| Formula | Symmetry | Case | experimental value | Method | Result |
|---|---|---|---|---|---|
| PtTe | R-3m | - | - | rev-vdW-DF2 | E_f -0.32 eV atom⁻¹ |
| CaCN2 | R-3m | at 20 GPa | CaCN2 (CsCl2I type, R-3m) at ambient pressure: a = 3.67, c = 14.85 Å; CaCN2 (R-3m) at ambient pressure: density = 2.292 g/cm³ (293 K) | r²SCAN | a 3.361 Å; lattice parameter c 14.73 Å; volumetric mass density 2.768 g cm⁻³; average distance from each atom to its closest neighbor 1.486 Å; shortest center-to-vertex distance in the N coordination polyhedron 1.214 Å; first-shell N bond distance (max.) 1.214 Å |